Simulation summary

According to r2SCAN+rVV10, a-Si0.55Al0.45O0.94N0.55 (remark: a learned potential made the glass) has a dens. of 2.917 g/cm³, a Young's modulus of elasticity of 162.326 GPa, an average cation CN of 4.167, a mean bond length of 1.756 Å and an energy of formation from the elements of -2.301 eV atom⁻¹.

At the r2SCAN+rVV10 level, BaCu2GeSe4 (P3121) shows a B/G of 1.97, a longitudinal sound velocity of 4.04 km s⁻¹, a transverse acoustic velocity of 2.22 km s⁻¹, an average elastic wave velocity vm of 2.48 km s⁻¹, a Debye temperature of 254 K and a minimum lattice contribution to the thermal conductivity of 0.56 W/(m K).